tetragonal CsFeF4 in P4/nmm
functional: r2SCAN+U
largest spin moment within a sphere: 4.02 μB
best other order less best altermagnet: -0.4 meV per magnetic atom

Rh2NiAl in P4/mmm
functional: r²SCAN
largest spin moment within a sphere: 1.00 μB

B19 VPt
functional: r²SCAN
largest spin moment within a sphere: 1.39 μB

Ag3AuIn3O8 in P-1
functional: r²SCAN
largest spin moment within a sphere: 0.29 μB